DFT results

At the GFN1-xTB (tight binding) level, a bismuth-for-germanium substitution (Bi(Ge)) (next to 1 Ge and 3 Si) in ordered Si₀.₅Ge₀.₅ [P2/m, #10] (1-in-12 replacement) shows a theoretical E_gap (HOMO-LUMO) of 0.000 eV.
At the r2SCAN level, IrSiS [P2₁/c, #14] (temperature: 300) shows a lattice thermal conductivity along the most conductive direction at room temperature (BTE, r2SCAN) of 33.54 W m⁻¹ K⁻¹, a κ_lat along the lowest-conductivity axis (T = 300 K, BTE, r²SCAN) of 25.36 W m⁻¹ K⁻¹, a highest-to-lowest directional ratio of lattice thermal conductivity κl at room temperature obtained by solving the BTE with r2SCAN force constants of 1.32, a direction-averaged phonon thermal conductivity of the isotopically pure crystal at room temperature from the Boltzmann transport equation with r2SCAN of 29.97 W m⁻¹ K⁻¹, a ⟨Γ/ω⟩ (phonon BTE, r2SCAN, 300 K) of 0.4 % and a coherence fraction κC/(κP + κC) at room temperature from r2SCAN BTE calculations of 0.0 %.
According to r2SCAN, HoAgCdZn [F-43m, #216] has a formation energy of -0.3 eV/atom.
At the PBEsol level, D022 NbAl3 [I4/mmm] shows a density of states within about 0.2 eV of the Fermi energy of 0.133 states/eV per atom, a G_VRH of 110.6 GPa, an E_VRH of 260.2 GPa, a C11 of 258.2 GPa, a C12 of 101.2 GPa and a C13 of 50.37 GPa.
At the r2SCAN+rVV10 level, Ca₂SnCl₆ [P-31m, #162] shows a frequency of the lowest-lying optical mode of 26 cm⁻¹, a lowest IR-active phonon frequency of 26 cm⁻¹ and a width of the negative-permittivity region between 30 and 330 cm⁻¹ of 92 cm⁻¹.
At the PBEsol level, ordered Ga₀.₅In₀.₅Sb [C222, #21] shows a lowest zone-centre optic mode frequency (negative when imaginary) of 25.03 cm⁻¹.
At the PBE level, CsAlTe₂ [C2, #5] (ISPIN = 1) shows a formation energy of -0.8 eV/atom.
At the PW91 level, NbCoCuAl [P4mm, #99] shows a ρλ figure of merit for basal-plane transport of 8.822 10⁻¹⁶ Ω m² and an out-of-plane (c-axis) ρλ product of 26.82 10⁻¹⁶ Ω m².